Computed values

Q: What does r²SCAN+rVV10 give for TlBi3O4Cl2 (Amm2)?
A: The unit-cell volume is 390.6 Å³ and the number of formula units Z is 2.

Task: estimate the HISS+SOC result for CaCo2Si2 (calcium cobalt silicide) (I4/mmm).
Answer: conventional cell volume (Z = 2) 144.9 Å³